crystal	symmetry	theory	result
Ag4Bi2O5	Pnna	r2SCAN meta-GGA	dimensionless Fröhlich coupling strength for electrons 2.10; electron polaron binding energy 82 meV; electron polaron effective mass 2.2 m₀; mean longitudinal optical phonon energy 37 meV
Cd2TeSe	P-4m2	r2SCAN+rVV10 and r2SCAN	dimensionless Fröhlich coupling strength for electrons 0.320; electron polaron binding energy 7.4 meV; electron polaron effective mass 0.094 m₀; Fröhlich polaron coupling constant for holes 0.742; polaron binding energy for holes 17 meV; mean longitudinal optical phonon energy 23 meV
BN	P-6m2	r2SCAN+rVV10 and r2SCAN	dimensionless Fröhlich coupling strength for electrons 0.666; electron polaron binding energy 111 meV; electron polaron effective mass 0.94 m₀; mean longitudinal optical phonon energy 171 meV
BaSr2MoN4	Pmn21	r2SCAN meta-GGA	dimensionless Fröhlich coupling strength for electrons 2.02; electron polaron binding energy 102 meV; electron polaron effective mass 1.5 m₀; Fröhlich polaron coupling constant for holes 3.35; polaron binding energy for holes 173 meV; effective mass of the hole polaron 6.4 m₀
SrSnGeO5	C2/c	r2SCAN meta-GGA	dimensionless Fröhlich coupling strength for electrons 2.00; electron polaron binding energy 110 meV; electron polaron effective mass 0.51 m₀; Fröhlich polaron coupling constant for holes 6.95; mean longitudinal optical phonon energy 53 meV
Cs2Mg(SCN)4·2H2O	C2/c	r2SCAN+rVV10 and r2SCAN	dimensionless Fröhlich coupling strength for electrons 5.17; electron polaron binding energy 164 meV; Fröhlich polaron coupling constant for holes 17.3; mean longitudinal optical phonon energy 31 meV
MgGeTeO6	P-31c	r2SCAN meta-GGA	dimensionless Fröhlich coupling strength for electrons 1.58; electron polaron binding energy 123 meV; electron polaron effective mass 0.52 m₀; mean longitudinal optical phonon energy 77 meV
AgAlTeSe	I212121	r2SCAN+rVV10 and r2SCAN	dimensionless Fröhlich coupling strength for electrons 0.318; electron polaron binding energy 9.4 meV; electron polaron effective mass 0.17 m₀; Fröhlich polaron coupling constant for holes 0.667; polaron binding energy for holes 20 meV; mean longitudinal optical phonon energy 29 meV
TlTmS2	R-3m	r2SCAN+rVV10 and r2SCAN	dimensionless Fröhlich coupling strength for electrons 2.27; electron polaron binding energy 66 meV; electron polaron effective mass 1.5 m₀; Fröhlich polaron coupling constant for holes 1.45; polaron binding energy for holes 42 meV; effective mass of the hole polaron 0.46 m₀
bismuth(III) bromide (BiBr3)	C2/m	r2SCAN+rVV10 and r2SCAN	dimensionless Fröhlich coupling strength for electrons 2.76; electron polaron binding energy 56 meV; electron polaron effective mass 1.3 m₀; Fröhlich polaron coupling constant for holes 5.55; mean longitudinal optical phonon energy 20 meV
Sr4Hf3SnO12	P-1	r2SCAN meta-GGA	dimensionless Fröhlich coupling strength for electrons 2.03; electron polaron binding energy 141 meV; electron polaron effective mass 0.67 m₀; mean longitudinal optical phonon energy 68 meV
plumbous oxide (PbO)	Aem2	r2SCAN+rVV10 and r2SCAN	dimensionless Fröhlich coupling strength for electrons 1.58; electron polaron binding energy 58 meV; electron polaron effective mass 0.41 m₀; Fröhlich polaron coupling constant for holes 3.68; polaron binding energy for holes 144 meV; effective mass of the hole polaron 4.3 m₀
Hf2Pd2GaBi	I-42d	r2SCAN meta-GGA	dimensionless Fröhlich coupling strength for electrons 0.169; electron polaron binding energy 3.8 meV; electron polaron effective mass 0.54 m₀; Fröhlich polaron coupling constant for holes 0.191; polaron binding energy for holes 4.3 meV; mean longitudinal optical phonon energy 23 meV
Sr2CaBN3	P4/mmm	r2SCAN meta-GGA	dimensionless Fröhlich coupling strength for electrons 2.14; electron polaron binding energy 88 meV; electron polaron effective mass 0.51 m₀; Fröhlich polaron coupling constant for holes 3.65; polaron binding energy for holes 150 meV
MgGaAlO4	P4122	r2SCAN meta-GGA	dimensionless Fröhlich coupling strength for electrons 1.44; electron polaron binding energy 132 meV; electron polaron effective mass 0.46 m₀; mean longitudinal optical phonon energy 90 meV
C2H5N3NaO4PS	P-1	r2SCAN+rVV10 and r2SCAN	dimensionless Fröhlich coupling strength for electrons 6.11; Fröhlich polaron coupling constant for holes 14.1; mean longitudinal optical phonon energy 59 meV